DFT results

[HSE06] CdGeN2 [No. 122]: unit cell volume = 207.8 Å³, number of formula units Z = 4
[PBEsol+D3] MgCd3SeTe3 [No. 38]: unit cell volume = 507.6 Å³, number of atoms in the cell = 16
[HSE06] Ag2SiTe3 [Cmc21]: unit cell volume (24 atoms) = 735.6 Å³
[r2SCAN] Ca8Ga3 [No. 2]: unit cell volume (22 atoms) = 670.6 Å³, volume per atom = 30.48 Å³
[r2SCAN] KAg3Te2 [No. 12]: unit cell volume (Z = 4) = 671.8 Å³, volume per atom = 27.99 Å³
[r2SCAN] Tl2Ti2O7 [No. 11]: unit cell volume (Z = 2) = 262.2 Å³
[r2SCAN] Y2RhAu3Ga4 [No. 115]: unit cell volume = 188.9 Å³, number of formula units Z = 1
[r²SCANh] Sr3WO6 [No. 14]: unit cell volume (20 atoms) = 293.2 Å³